With r²SCAN+U+rVV10, we obtain for Co2MgKCl8 (P-1) a quadrupole coupling size (Mg) of 1.49 MHz, a highest NQR line (Mg) of 0.415 MHz, a field gradient Vzz (Co) of -5.64 ×10²¹ V/m², a field gradient's asymmetry (Co) of 0.06, a quadrupole coupling size (Co) of 57.3 MHz and a highest NQR line (Co) of 12.3 MHz.

With DFT-r2SCAN, we obtain for InNi2Zr2 (P4/mbm) a quadrupole coupling size (Ni) of 19.6 MHz, a highest NQR line (Ni) of 10.4 MHz, a field gradient Vzz (In) of 11.4 ×10²¹ V/m², a field gradient's asymmetry (In) of 0.00, a quadrupole coupling size (In) of 213 MHz and a highest NQR line (In) of 35.5 MHz.

Calculations on ScRbP2S7 (C2) with r²SCAN+rVV10 yield a quadrupole coupling size (Sc) of 5.35 MHz, a highest NQR line (Sc) of 1.13 MHz, a field gradient Vzz (P) of 3.40 ×10²¹ V/m² and a field gradient's asymmetry (P) of 0.15.

Calculations on Ca2PdPt3Ge4 (P-4m2) with DFT-r2SCAN yield a quadrupole coupling size (Pd) of 94.6 MHz and a highest NQR line (Pd) of 28.4 MHz.